| Crystal | Space group | System | Functional | Remark | Result |
|---|---|---|---|---|---|
| monoclinic Sn3Ba2O8 | C2/m, No. 12 | missing barium atom, in the growth environment that most promotes this defect | r2SCAN with HSE06 band edges | - | formation energy with Fermi level at valence band top (charge +3) 1.78 eV; formation energy with Fermi level at valence band top (charge +2) 2.54 eV; formation energy with Fermi level at valence band top (charge +1) 3.32 eV; formation energy with Fermi level at valence band top (charge -1) 5.24 eV; formation energy with Fermi level at valence band top (charge -2) 7.01 eV |
| triclinic ordered Ga0.5Al1.5O3 | P-1, No. 2 | aluminum interstitial, in the growth environment that most promotes this defect | r2SCAN with HSE06 band edges | further charges may be stable | formation energy with Fermi level at valence band top (charge +3) -4.76 eV; formation energy with Fermi level at valence band top (charge +2) -0.71 eV; formation energy with Fermi level at valence band top (charge +1) 3.10 eV |
| Sc2Te3 | Fddd | Mg on Sc's site, site 16g at 0.12 0.12 0.37, in the growth that favours it most | r2SCAN+rVV10 with HSE06 band edges | - | formation energy with Fermi level at valence band top (charge 0) 0.46 eV; formation energy with Fermi level at valence band top (charge -1) 0.47 eV |
| hexagonal CuCaSb | P63/mmc, No. 194 | copper on the calcium site, in the growth environment that most promotes this defect | r2SCAN with HSE06 band edges | - | formation energy with Fermi level at valence band top (charge 0) 0.83 eV; formation energy with Fermi level at valence band top (charge -1) 0.83 eV |
| M-TaTbO4 | - | substitutional cobalt on the tantalum site, in the growth environment that most promotes this defect | r2SCAN with HSE06 band edges | - | formation energy with Fermi level at valence band top (charge +3) -0.19 eV; formation energy with Fermi level at valence band top (charge +1) 1.63 eV; formation energy with Fermi level at valence band top (charge 0) 2.59 eV; formation energy with Fermi level at valence band top (charge -1) 3.93 eV; formation energy with Fermi level at valence band top (charge -2) 6.38 eV |
| Sr3ScP3 | P21/c | Mg on Sc's site, in the growth that favours it most | r2SCAN+rVV10 with HSE06 band edges | - | formation energy with Fermi level at valence band top (charge +3) 0.22 eV; formation energy with Fermi level at valence band top (charge +2) 1.06 eV; formation energy with Fermi level at valence band top (charge +1) 1.08 eV; formation energy with Fermi level at valence band top (charge 0) 1.13 eV; formation energy with Fermi level at valence band top (charge -1) 1.71 eV |
| CaSnO3 | Pnma | Cl on O's site, site 4c at 0.46 0.25 0.6, in the growth that favours it most | r2SCAN with HSE06 band edges | further charges may be stable | formation energy with Fermi level at valence band top (charge 0) 3.56 eV |
| hexagonal CuSrSb | P63/mmc, No. 194 | substitutional oxygen on the antimony site, in the growth environment that most promotes this defect | r2SCAN+rVV10 with HSE06 band edges | - | formation energy with Fermi level at valence band top (charge +1) 3.99 eV; formation energy with Fermi level at valence band top (charge 0) 3.84 eV; formation energy with Fermi level at valence band top (charge -1) 3.89 eV |
| tetragonal Ca2Ge7O16 | P-4b2, No. 117 | oxygen interstitial, in the growth environment that most promotes this defect | r2SCAN with HSE06 band edges | - | formation energy with Fermi level at valence band top (charge +2) 0.26 eV; formation energy with Fermi level at valence band top (charge +1) 1.19 eV; formation energy with Fermi level at valence band top (charge 0) 2.87 eV; formation energy with Fermi level at valence band top (charge -1) 6.01 eV; formation energy with Fermi level at valence band top (charge -2) 8.66 eV |
| hexagonal AgCaP | P-62m, No. 189 | silver on the calcium site, in the growth environment that most promotes this defect | r2SCAN with HSE06 band edges | - | formation energy with Fermi level at valence band top (charge 0) 0.84 eV; formation energy with Fermi level at valence band top (charge -1) 0.86 eV |
| beta-SiC | - | interstitial copper atom, in the growth environment that most promotes this defect | r2SCAN with HSE06 band edges | - | formation energy with Fermi level at valence band top (charge +1) 3.15 eV; formation energy with Fermi level at valence band top (charge 0) 5.33 eV |
| monoclinic YSrF5 | C2/c, No. 15 | yttrium on the strontium site, in the growth environment that most promotes this defect | r2SCAN with HSE06 band edges | - | formation energy with Fermi level at valence band top (charge +1) -6.81 eV; formation energy with Fermi level at valence band top (charge 0) 1.43 eV; formation energy with Fermi level at valence band top (charge -1) 10.13 eV; formation energy with Fermi level at valence band top (charge -2) 19.16 eV; formation energy with Fermi level at valence band top (charge -3) 28.78 eV |
| BaSrCu2Se2F2 | P4mm | O on F's site, in the growth that favours it most | r2SCAN with HSE06 band edges | - | formation energy with Fermi level at valence band top (charge 0) 0.63 eV; formation energy with Fermi level at valence band top (charge -1) 0.73 eV |
| orthorhombic YPS | Pnma, No. 62 | missing sulfur atom, 4c site at fractional coordinates (0.49, 0.25, 0.69), growth optimized for forming this defect | r2SCAN with HSE06 band edges | further charges may be stable | formation energy with Fermi level at valence band top (charge +2) 0.61 eV; formation energy with Fermi level at valence band top (charge +1) 1.37 eV |
| monoclinic CaGeSiO5 | C2/c, No. 15 | missing oxygen atom, Wyckoff position 8f (0.19, 0.43, 0.91), at the chemical potential limit most favorable to the defect | r2SCAN with HSE06 band edges | - | formation energy with Fermi level at valence band top (charge +2) -4.33 eV; formation energy with Fermi level at valence band top (charge +1) -0.17 eV; formation energy with Fermi level at valence band top (charge 0) 2.98 eV; formation energy with Fermi level at valence band top (charge -1) 8.30 eV; formation energy with Fermi level at valence band top (charge -2) 13.79 eV |
| Ba2BN2F | Pnma | Ba vacancy, site 4c at 0.18 0.25 0.51, in the growth that favours it most | r2SCAN with HSE06 band edges | - | formation energy with Fermi level at valence band top (charge +1) 5.15 eV; formation energy with Fermi level at valence band top (charge -1) 5.58 eV; formation energy with Fermi level at valence band top (charge -2) 6.71 eV |
| BaAuSF | Cmme | Eu on Ba's site, in the growth that favours it most | r2SCAN with HSE06 band edges | - | formation energy with Fermi level at valence band top (charge 0) 0.25 eV; formation energy with Fermi level at valence band top (charge -1) 3.06 eV |
| CdBeTe2 | I-42d | Li on Be's site, in the growth that favours it most | r2SCAN+rVV10 with HSE06 band edges | - | formation energy with Fermi level at valence band top (charge 0) 1.09 eV; formation energy with Fermi level at valence band top (charge -1) 1.19 eV |
| Ta9VO25 | I-4 | Ta on V's site, in the growth that favours it most | r2SCAN with HSE06 band edges | - | formation energy with Fermi level at valence band top (charge +3) -3.12 eV; formation energy with Fermi level at valence band top (charge 0) 0.09 eV |
| monoclinic VLaO4 | - | vanadium interstitial, in the growth environment that most promotes this defect | r2SCAN with HSE06 band edges | - | formation energy with Fermi level at valence band top (charge +5) -10.90 eV; formation energy with Fermi level at valence band top (charge +4) -9.40 eV; formation energy with Fermi level at valence band top (charge +3) -7.22 eV; formation energy with Fermi level at valence band top (charge +2) -4.63 eV; formation energy with Fermi level at valence band top (charge +1) -1.13 eV; formation energy with Fermi level at valence band top (charge 0) 2.85 eV |
| orthorhombic MgSiN2 | Pna21, No. 33 | substitutional aluminum on the magnesium site, in the growth environment that most promotes this defect | r2SCAN with HSE06 band edges | - | formation energy with Fermi level at valence band top (charge +1) -2.66 eV |
| trigonal ZrCs2F6 | P-3m1, No. 164 | substitutional scandium on the zirconium site, in the growth environment that most promotes this defect | r2SCAN with HSE06 band edges | further charges may be stable | formation energy with Fermi level at valence band top (charge 0) 0.38 eV; formation energy with Fermi level at valence band top (charge -1) 3.90 eV |
| orthorhombic SiS2 | Ibam | Cr on Si's site, in the growth that favours it most | r2SCAN+rVV10 with HSE06 band edges | - | formation energy with Fermi level at valence band top (charge +2) 2.18 eV; formation energy with Fermi level at valence band top (charge +1) 1.20 eV; formation energy with Fermi level at valence band top (charge 0) 1.61 eV; formation energy with Fermi level at valence band top (charge -1) 3.47 eV; formation energy with Fermi level at valence band top (charge -2) 7.55 eV |
| orthorhombic ordered MgGe0.5Si0.5N2 | Pmn21, No. 31 | germanium on the magnesium site, in the growth environment that most promotes this defect | r2SCAN with HSE06 band edges | further charges may be stable | formation energy with Fermi level at valence band top (charge +2) -1.92 eV; formation energy with Fermi level at valence band top (charge +1) 1.14 eV; formation energy with Fermi level at valence band top (charge 0) 4.16 eV |